{"compound": "Mg2VN3", "space_group": "Cmc21", "method": "PBEsol, harmonic", "ratio of the lowest phonon gap's upper edge to its lower (1 if there is no gap) by PBEsol": 1.03, "zero-point energy by PBEsol [meV per atom]": 79.1, "vibrational entropy at 298 K by PBEsol [J/(mol K)]": 91.2, "harmonic heat capacity at 298 K by PBEsol [J/(mol K)]": 105.0}
{"compound": "indium germanide (InGe7)", "space_group": "P-43m", "system": "element: In", "method": "PBEsol, harmonic", "ratio of the lowest phonon gap's upper edge to its lower (1 if there is no gap) by PBEsol": 1, "zero-point energy by PBEsol [meV per atom]": 29.1, "vibrational entropy at 298 K by PBEsol [J/(mol K)]": 295.2, "mean frequency of In's vibrations by PBEsol [cm⁻¹]": 115, "mean force constant of In by PBEsol [N/m]": 123, "root-mean-square displacement of In along one axis at 0 K by PBEsol [Å]": 0.0442}
{"compound": "cesium manganese fluoride (Cs2MnF5)", "space_group": "P4/mmm", "method": "PBEsol, harmonic", "ratio of the lowest phonon gap's upper edge to its lower (1 if there is no gap) by PBEsol": 1.28, "zero-point energy by PBEsol [meV per atom]": 38.6, "vibrational entropy at 298 K by PBEsol [J/(mol K)]": 276.0, "harmonic heat capacity at 298 K by PBEsol [J/(mol K)]": 177.6}
{"compound": "Rb2CrO4", "space_group": "C2/m", "method": "PBEsol, harmonic", "ratio of the lowest phonon gap's upper edge to its lower (1 if there is no gap) by PBEsol": 1.99, "zero-point energy by PBEsol [meV per atom]": 59.1, "vibrational entropy at 298 K by PBEsol [J/(mol K)]": 208.6, "harmonic heat capacity at 298 K by PBEsol [J/(mol K)]": 137.9, "observed": "Rb2CrO4 (orthorhombic, Pnma): standard entropy = 218 J/(mol K) (298 K)"}